r2SCAN predicts that Mg4Rh3 [I4/mmm] has an ε2 at 3 eV excluding the intraband (Drude) term of 9.4 and an ε2 at 5 eV excluding the intraband (Drude) term of 5.6. r2SCAN gives RuIr [Pmma] an ε2 at 3 eV excluding the intraband (Drude) term of 30 and an ε2 at 5 eV excluding the intraband (Drude) term of 8.5. r2SCAN predicts that Sc3Ru3As2P [P-62m] has an ε2 at 0.5 eV excluding the intraband (Drude) term of 9.2, an ε2 at 0.75 eV excluding the intraband (Drude) term of 8.8, an ε2 at 1 eV excluding the intraband (Drude) term of 10, an ε2 at 1.25 eV excluding the intraband (Drude) term of 12, an ε2 at 1.5 eV excluding the intraband (Drude) term of 15 and an ε2 at 2 eV excluding the intraband (Drude) term of 20. r2SCAN gives Ni3Zn4 [P63/m] an ε2 at 3 eV excluding the intraband (Drude) term of 10 and an ε2 at 5 eV excluding the intraband (Drude) term of 7.0.